{"compound": "Ir10CoNi", "space_group": "Cm, no. 8", "method": "PBEsol+DMFT", "Sommerfeld constant [mJ/(mol K²)]": 46.36}
{"compound": "BaRhTeO6", "system": "(11-20) film, about 8 Å thick (on the ordered crystal's own axes), with S for the outermost O", "method": "PBEsol+DMFT", "Sommerfeld constant [mJ/(mol K²)]": 20.556}
{"compound": "NiPa4O10", "space_group": "P-1, no. 2", "method": "r2SCAN+U", "ΔE_hull [meV per atom]": 130, "total DOS at the Fermi energy [per eV per atom]": 0.55, "γ_band [mJ/(mol K²)]": 19.4, "D_calc [g/cm3]": 9.77, "formation energy E_f calculated with spin–orbit coupling (SOC) [eV per atom]": -3.586}
{"compound": "YBiO3", "space_group": "R3c, no. 161", "method": "r2SCAN", "constant-volume heat capacity at 50 K [J/(mol K)]": 24.0, "constant-volume heat capacity at 100 K [J/(mol K)]": 52.0, "constant-volume heat capacity at 200 K [J/(mol K)]": 89.0, "constant-volume heat capacity at 298 K [J/(mol K)]": 105.0, "constant-volume heat capacity at 600 K [J/(mol K)]": 119.0, "constant-volume heat capacity at 1000 K [J/(mol K)]": 122.5}